DFT results

Boltzmann equation in r2SCAN+rVV10, with S's mass set to 79 gives ordered MgTe0.75S0.25 in P-4m2 (temperature: 300, mass of: S, mass: 79.0) a directionally averaged κ_L at 300 K from the r2SCAN phonon BTE with one element's mass altered of 8.75 W/m-K, a largest eigenvalue of κ_lat (r2SCAN, phonon BTE, T = 300 K, one element's mass altered) of 9.61 W/m-K, a smallest principal component of the lattice thermal conductivity tensor at 300 K from the Boltzmann transport equation with r²SCAN and a modified mass for one element of 7.05 W/m-K, a r2SCAN-BTE phonon thermal conductivity anisotropy factor (highest/lowest direction) at 300 K after changing the atomic mass of one element of 1.36, a κ_lat (avg., isotopically pure, 300 K, r2SCAN-BTE, mass of one element modified) of 9.09 W/m-K and an average frequency-normalised phonon broadening at 300 K from Boltzmann transport in r2SCAN with a modified mass for one element of 0.87 %.

Boltzmann equation in r2SCAN, with Pt's mass set to 72.6 predicts that Pt3Ca2O8 in R-3m (temperature: 300, mass of: Pt, mass: 72.6) has a directionally averaged κ_L at 300 K from the r2SCAN phonon BTE with one element's mass altered of 29.05 W/m-K, a largest eigenvalue of κ_lat (r2SCAN, phonon BTE, T = 300 K, one element's mass altered) of 34.16 W/m-K, a smallest principal component of the lattice thermal conductivity tensor at 300 K from the Boltzmann transport equation with r²SCAN and a modified mass for one element of 18.84 W/m-K, a r2SCAN-BTE phonon thermal conductivity anisotropy factor (highest/lowest direction) at 300 K after changing the atomic mass of one element of 1.81, a κ_lat (avg., isotopically pure, 300 K, r2SCAN-BTE, mass of one element modified) of 29.35 W/m-K and an average frequency-normalised phonon broadening at 300 K from Boltzmann transport in r2SCAN with a modified mass for one element of 0.63 %.